First-principles data

LaYNi8Ge2 (Immm) by LDA (remark: doubtful: it includes the strain energy of another functional's geometry) → energy of mixing from LaNi4Ge and YNi4Ge in the Cmmm structure 1.587 meV/atom